DFT results

Task: estimate the r²SCAN+rVV10 result for CuFe2S6 (space group P21/c).
Answer: density 4.83 g/cm³, energy above competing phases 26 meV/atom, cohesive energy 4.03 eV/atom and states at Fermi level 0.27 per eV per atom

Task: estimate the DFT (r2SCAN) result for KLiZn2Bi2 (space group P-3m1).
Answer: density 6.12 g/cm³, energy above competing phases 7 meV/atom, cohesive energy 1.99 eV/atom and states at Fermi level 0.06 per eV per atom

Q: What does r²SCAN+D4 give for YNbN2I2 (space group P21/m)?
A: The density is 5.07 g/cm³.

Task: estimate the DFT (PBE) result for TaMo2N3 (space group P-6m2).
Answer: density 11.06 g/cm³, energy above competing phases 31 meV/atom, cohesive energy 6.72 eV/atom and states at Fermi level 0.36 per eV per atom

Q: What does DFT (r2SCAN) give for LiPt4Be2 (space group P4/mmm)?
A: The density is 15.20 g/cm³, the energy above competing phases is 133 meV/atom, the cohesive energy is 5.12 eV/atom and the states at Fermi level is 0.31 per eV per atom.

Task: estimate the DFT (r2SCAN) result for Rb3Pt4Tl3 (space group Cmmm).
Answer: density 9.24 g/cm³, cohesive energy 3.29 eV/atom and states at Fermi level 0.28 per eV per atom

Q: What does r²SCAN+U give for Na3FeF6 (space group Fm-3m)?
A: The density is 2.96 g/cm³.

Q: What does r²SCAN+rVV10 give for BaCd (space group Pm-3m)?
A: The density is 5.61 g/cm³, the energy above competing phases is -24 meV/atom, the cohesive energy is 2.12 eV/atom and the states at Fermi level is 0.69 per eV per atom.

Task: estimate the DFT (r2SCAN) result for ordered Mg0.5Zn0.5O (space group Pmmn).
Answer: density 5.31 g/cm³, energy above competing phases 49 meV/atom and cohesive energy 4.47 eV/atom

Q: What does optB86b-vdW give for NbW2HSe6 (space group Cm)?
A: The density is 8.10 g/cm³ and the energy above competing phases is 25 meV/atom.

Task: estimate the DFT (r2SCAN) result for Li2EuGeO4 (space group I-42m).
Answer: density 5.39 g/cm³, energy above competing phases 27 meV/atom and cohesive energy 4.98 eV/atom

Task: estimate the r²SCAN+rVV10 result for NdBi (space group Fm-3m).
Answer: density 8.64 g/cm³, energy above competing phases -247 meV/atom and states at Fermi level 0.12 per eV per atom

Task: estimate the DFT (PBEsol) result for body-centered cubic Mo.
Answer: density 10.37 g/cm³, mean distance to the nearest neighbour 2.713 Å, lattice constant a 3.132 Å and mean distance from the Mo site to its 8 nearest neighbours 2.713 Å
In the lab, it shows a density of 10220 kg/m³ (>99% pure) and a = 3.147 Å (bcc, powder, 298 K, filings annealed 1000 C for 3 h).

Task: estimate the r²SCAN+U result for CrThI4Br2 (space group Immm).
Answer: density 3.67 g/cm³ and energy above competing phases 104 meV/atom

Task: estimate the DFT (PBEsol) result for ZnPt (space group P-6m2).
Answer: density 15.12 g/cm³, mean distance to the nearest neighbour 2.625 Å, lattice constant a 2.837 Å, lattice constant c 4.103 Å and mean distance from the Zn site to its 12 nearest neighbours 2.731 Å

Task: estimate the DFT (r2SCAN) result for ScRhV2O8 (space group C2/m).
Answer: density 4.21 g/cm³, energy above competing phases 2 meV/atom and cohesive energy 5.95 eV/atom